r2SCAN run on calcite-type InBO3 in R-3c finished: electron density-of-states effective mass = 0.46 m₀, effective density of states at the conduction band edge at 300 K = 7.8e+18 cm^-3, splitting between the lowest and second-lowest conduction bands = 3.39 eV, hole mass = 1.8 m₀, m*_DOS,h = 6.5 m₀, effective density of states at the valence band edge at 300 K = 4.2e+20 cm^-3